* NbVAl₆ (space group P4/mmm, #123): r2SCAN reflectance (450 nm) 58 %, reflectance (550 nm) 55 %, reflectance (633 nm) 53 %, reflectance (650 nm) 53 %
* Hf₂ZnN (space group P6₃/mmc, #194): r2SCAN reflectance (450 nm) 53 %, reflectance (550 nm) 50 %, reflectance (633 nm) 53 %, reflectance (650 nm) 52 %